{"formula": "EuCu₆P₂", "sg": "P4/mmm, #123", "xc": "DFT-r2SCAN", "E_hull [meV per atom]": 28, "cohesive energy [eV atom⁻¹]": 3.97, "D(EF) [per eV per atom]": 0.36, "bare electronic specific heat coefficient γ [mJ/(mol K²)]": 7.74, "mass per unit volume [g/cm3]": 7.59}
{"formula": "Pt6GaSn", "sg": "P4/mmm", "xc": "DFT-r2SCAN", "E_hull [meV per atom]": 3, "cohesive energy [eV atom⁻¹]": 5.46, "D(EF) [per eV per atom]": 0.48, "bare electronic specific heat coefficient γ [mJ/(mol K²)]": 8.96, "mass per unit volume [g/cm3]": 18.07, "formation energy with SOC [eV atom⁻¹]": -0.399}
{"formula": "KGdFe₂Ti₄O₁₂", "sg": "P4₂mc, #105", "xc": "a learned potential, harmonic, on a structure that the potential relaxed and DFT didn't", "ω_upper/ω_lower of the lowest phonon gap (MLIP, 1 if none)": 1, "zero-point energy from a machine-learned potential [meV per atom]": 65.5, "vibrational entropy at 298 K from a machine-learning potential [J/(mol K)]": 374}
{"formula": "Ca₆PdGe₂", "sg": "P-62m, #189", "xc": "DFT-r2SCAN", "E_hull [meV per atom]": 104, "cohesive energy [eV atom⁻¹]": 3.27, "D(EF) [per eV per atom]": 0.78, "bare electronic specific heat coefficient γ [mJ/(mol K²)]": 16.56, "mass per unit volume [g/cm3]": 3.28}